DFT results

Compound  Symmetry  Theory  Calculated minimum direct band gap [eV]
Ba2LaRhO6  C2/m  HSE06  1.30